First-principles data

- La4Mn5Si4O22 in #12: r2SCAN+U electron density of states mass 6.9 m_e, effective density of conduction states at 300 K 4.5e+20 per cm³, distance to the next conduction band of its spin 0.10 eV, hole mass 12 m_e, hole density of states mass 7.0 m_e, effective density of valence states at 300 K 4.6e+20 per cm³
- Hg4PbTe5 in R-3m: PET-OMat-S (machine-learned potential) formation energy -0.07 eV per atom
- SrBi2Te4 in #166: r2SCAN's bands fitted to HSE06's (with spin-orbit coupling) band gap of the bands used, in HSE06 with spin-orbit coupling 0.09 eV
- Mg4IrPtGe2 in #187: r²SCAN permittivity at 633 nm (ε1) 5.4, permittivity at 633 nm (ε2) 17
- Ca2MgCu4Si3 in P-4m2: r²SCAN states at the Fermi level per eV per atom of its element (Ca 3d) 0.43, states at the Fermi level per eV per atom of its element (Cu 3d) 0.12, states at the Fermi level per eV per atom of its element (Si 3p) 0.50
- RbCsMgBrCl3 in #107: r²SCAN formation energy -2.21 eV per atom
- Ti6NbZn in P4/mmm: r²SCAN shear modulus 33.6 GPa, Young's modulus 90.8 GPa, Poisson ratio 0.35, density 5.45 g/cm³, hydrostatic bulk modulus 102 GPa, universal anisotropy index 1.5
- CaHf4N5 in R-3m: r²SCAN wavelength (dip in reflectance) 400 nm, reflectance (dip in reflectance) 7 %
- hexagonal NbN (10-12)/cubic TiC (100) interface, lattice match 2: r2SCAN+rVV10 work of separation 4.08 J/m², shortest distance across 2.07 Å, contact potential -0.532 eV
- WC-type HfS in P-6m2: r2SCAN+rVV10 density 10.30 g/cm³, energy above competing phases -175 meV/atom, cohesive energy 6.62 eV/atom, states at Fermi level 0.06 per eV per atom
- CuHg2AlS4 in #82: B3LYP formation energy -0.60 eV per atom
- rubidium silanide in #11: r²SCAN nearest neighbours (Si–H) 1.53 Å, nearest neighbours (Rb–H) 2.95 Å
- Ag2GeTe3 in Cmc21: HSE06 + spin-orbit coupling undoped conductivity over relaxation time (a, 300 K) 0.00011 ×10¹⁸ per Ω m s, undoped conductivity over relaxation time (a, 600 K) 0.021 ×10¹⁸ per Ω m s, undoped conductivity over relaxation time (a, 900 K) 0.17 ×10¹⁸ per Ω m s, undoped conductivity over relaxation time (b, 300 K) 0.00012 ×10¹⁸ per Ω m s, undoped conductivity over relaxation time (b, 600 K) 0.024 ×10¹⁸ per Ω m s, undoped conductivity over relaxation time (b, 900 K) 0.22 ×10¹⁸ per Ω m s
- K3Sr2OsO6 in #12: r²SCAN mean Bader charge (K) 0.81 e, mean Bader charge (Sr) 1.56 e, mean Bader charge (Os) 2.23 e, mean Bader charge (O) -1.30 e
- HfRuIrZn in F-43m: r²SCAN absorption of a small sphere in water (400 to 700 nm) 14 μm²/μm³, absorption of a small sphere in water (700 to 1350 nm) 6.6 μm²/μm³
- mercury(II) arsenate in #64: HSE highest vibration at Γ, without the longitudinal shift, in HSE06 870 cm⁻¹